Calculated properties

amorphous Si94Zr6 oxynitride with 90% N / r2SCAN+rVV10 (remark: a learned potential made the glass) / mass per unit volume: 3.248 g/cm^3 / Young's modulus E: 243 GPa / mean coordination of the cations: 4.10 / average bond length: 1.768 angstrom / formation energy: -1.27 eV per atom
Na2Si2O5 in P21/c, holes / r2SCAN + SOC (remark: The holes are so heavy that they may hop rather than move in bands, which the calculation assumes) / Seebeck coefficient at 900 K and a carrier concentration of 1e+18 cm⁻³: 864 μV/K / Seebeck coefficient at 900 K and a carrier concentration of 1e+19 cm⁻³: 666 μV/K / Seebeck coefficient at 900 K and a carrier concentration of 1e+20 cm⁻³: 468 μV/K / Seebeck coefficient at 900 K and a carrier concentration of 1e+21 cm⁻³: 268 μV/K